Computed values

Calculations on Cs6OBr4 [R-3c, #167] with GGA-PBEsol yield a volume of the conventional unit cell (hexagonal axes) of 2746 Å³ and a number of atoms in the cell of 66.